DFT results

crystal, symmetry, system, method, remark, result
SrMnNiP2, I-4m2, -, r²SCAN+SOC, -, spin-only magnetisation 0.39 T
In₃As₂Sb, P3̄m1, "neutral Sb interstitial (Sbᵢ), relative to the pure elements, supercell of 24 atoms", PET-OMat-S (machine-learned potential), doubtful, formation energy 1.28 eV
beta-MgAgSb, P4/nmm, +0.75% biaxial strain in the (100) plane, PBEsol, -, lowest optical phonon frequency at Γ (imaginary shown as negative) 40.64 cm⁻¹
SrCoRuO₅, P2₁/c, -, r²SCAN, -, formation energy from the elements -1.72 eV per atom
KNaAmTaO₅, P4/nmm, -, r²SCAN, -, E above hull 0.0 meV atom⁻¹; crystal binding energy relative to isolated atoms 5.78 eV per atom; density 7.00 g/cm^3; ΔHf (incl. SOC) -2.857 eV per atom
kesterite BeCu₂SnS₄, -, -, r²SCAN, -, cell volume per atom 18.4 Å³ per atom
Ti7Ru, I4/mmm, -, r²SCAN, -, density of states N(E) averaged over approximately EF ± 0.2 eV 1.576 states/eV per atom
Cu₂GaCrO₄, P3̄m1, "(011̄1) surface plane, half a plane of Cr termination above O", r²SCAN+U, -, surface energy γ 1.39 J m⁻²
YSbCu₂Te₄, P2/m, -, PBEsol, doubtful, electron effective mass 0.54 m_e
CrSeI, Pmmn, "ultrathin sheet, 1 layer thick", r²SCAN+rVV10+SOC, -, surface electron affinity (EA) 5.37 eV
Ni6SnTe2, I4mm, "(100) surface, 7.5 Å film", MACE-MPA-0 (machine-learned potential), -, surface energy γ 1.13 J m⁻²
Cs₃Y₂NpS₆, C2/m, -, r²SCAN+rVV10 shifted to the HSE06 gap, -, static index of refraction (electronic only) 2.22; ion-clamped dielectric constant 4.92; refractive index at a wavelength of 589 nm 2.44; birefringence in the long-wavelength limit 0.148; birefringence value (Δn) at λ = 589 nm 0.320; direct optical absorption onset E_onset at 1 μm⁻¹ 1.93 eV